First-principles data

## Sr-Ru-Ga compound Sr$_{2}$RuGa (space group R3m, No. 160)
DFT-LDA results
volume of the conventional unit cell (hexagonal axes): 366.5 Å³
number of atoms in the cell: 12
volume per atom: 30.54 Å³

## Y-Fe-Ga compound Y$_{2}$Fe$_{2}$Ga (space group P2/m, No. 10)
HSE06 hybrid DFT results
unit cell volume (5 atoms): 96.08 Å³

## barium iron oxide (Ba$_{3}$FeO$_{5}$) (space group Pnma, No. 62)
r2SCAN+U results
unit-cell volume: 647.6 Å³
number of atoms in the cell: 36

## Mg-Sc-Pt-Ga compound MgScPt$_{2}$Ga$_{2}$ (space group P$\bar{3}$m1, No. 164)
r2SCAN meta-GGA results
conventional cell volume (Z = 1): 100.0 Å³